Formula, Space group, Method, Remark, Result
PtLa₆P₂S₃, C2/m, r²SCAN+rVV10, -, cell volume 636.0 Å³; number of atoms in the cell 24
ordered Ge₁.₅Si₁.₅C, P3m1, PET-OMAD-S (machine-learned potential), -, volume of the conventional unit cell 138.5 Å³; number of atoms in the cell 8; volume per atom 17.31 Å³
AlCu₄Sc, F4̄3m, LDA, -, conventional cell volume (24 atoms) 310.7 Å³
NbLuO₄, P2/c, PBEsol, -, unit cell volume 140.0 Å³; number of formula units Z 2
W2CrCu3, P63/mmc, r²SCAN, -, unit cell volume 155.3 Å³; number of atoms in the cell 12
ordered Sn₀.₇₅Si₀.₂₅, P3m1, TPSS, doubtful, volume of the unit cell (4 atoms) 127.0 Å³
ZnBaO₂, P3₁21, vdW-DF2, -, volume of the unit cell 220.4 Å³; number of formula units Z 3
Y2NCl3, C2/c, r²SCAN, -, unit cell volume 526.1 Å³; number of atoms in the cell 24